Simulation summary

At the DFT (PBEsol) level, HfNb3C2N2 (#47) shows a unit cell volume of 88.17 Å³ and a number of formula units Z of 1.

At the r2SCAN meta-GGA level, Sr3Mg7Pt4 (#12) shows a unit cell volume of 639.2 Å³, a number of atoms in the cell of 28 and a volume per atom of 22.83 Å³.

At the r2SCAN meta-GGA level, YFeBC (#129) shows a unit cell volume (Z = 2) of 100.2 Å³.

According to r2SCAN+rVV10, C6H4N6 (#14) has a unit cell volume (Z = 4) of 681.0 Å³ and a volume per atom of 10.64 Å³.

According to PET-MAD-S 1.6 (machine-learned potential), GaAlPSb (Pmc21) has a unit cell volume of 195.9 Å³ and a number of formula units Z of 2.

At the HSE06+D3 level, SiBr4 (silicon(IV) bromide) (#121) shows a unit cell volume of 376.4 Å³ and a number of atoms in the cell of 10.

At the r2SCAN+rVV10 level, KCuTe (#129) shows a unit cell volume of 158.8 Å³ and a number of formula units Z of 2.

According to r2SCAN+rVV10, Y6C2Bi3 (#139) has a unit cell volume (Z = 2) of 575.7 Å³ and a volume per atom of 26.17 Å³.

According to DFT (PBEsol), BaPdGa (#187) has a unit cell volume of 77.96 Å³ and a number of atoms in the cell of 3.

At the r2SCAN+rVV10 level, Zr2SnS6 (#12) shows a unit cell volume of 415.6 Å³, a number of formula units Z of 2 and a volume per atom of 23.09 Å³.

At the HSE06 hybrid DFT level, Mg4Sc6HfZr (I4/mmm) shows a unit cell volume of 567.7 Å³ and a number of formula units Z of 2.

At the r2SCAN+D3(BJ) level, SrCa2In2As4 (#12) shows a unit cell volume (Z = 2) of 512.6 Å³.

At the DFT (PBE) level, WSiC2 (#186) shows a unit cell volume of 94.29 Å³ and a number of atoms in the cell of 8.

At the r2SCAN meta-GGA level, Ti4GaSnC2 (#187) shows a unit cell volume of 113.9 Å³, a number of formula units Z of 1 and a volume per atom of 14.24 Å³.

According to PET-OMat-S (machine-learned potential), BaFe2HfO6 (#123) has a unit cell volume (Z = 1) of 120.0 Å³.

At the PET-OMat-S (machine-learned potential) level, Y2Mn3OsSi4 (#115) shows a unit cell volume of 160.4 Å³ and a number of atoms in the cell of 10.

At the BEEF-vdW level, Sn5S6 (#12) shows a unit cell volume of 615.9 Å³, a number of atoms in the cell of 22 and a volume per atom of 28.00 Å³.

At the SOGGA11 level, V2Co3Cu (#38) shows a unit cell volume of 148.4 Å³ and a number of atoms in the cell of 12.

At the r2SCAN+D4 level, zinc-blende InP (F-43m) shows a unit cell volume (Z = 4) of 203.8 Å³ and a volume per atom of 25.47 Å³.

At the DFT (PBEsol) level, Sr (Im-3m) shows a unit cell volume of 102.3 Å³ and a number of atoms in the cell of 2.

At the r2SCAN meta-GGA level, Pd8AuP2 (C2/m) shows a unit cell volume of 334.2 Å³ and a number of formula units Z of 2.

At the r2SCAN+rVV10 level, BaY2ZnO5 (Pnma) shows a unit cell volume of 492.5 Å³ and a number of atoms in the cell of 36.

According to r2SCAN meta-GGA, HfIr2 (#225) has a unit cell volume (Z = 4) of 226.8 Å³.

At the DFT (PBE) level, ZnSnF6 (zinc hexafluorostannate) (#6) shows a unit cell volume of 110.1 Å³ and a number of formula units Z of 1.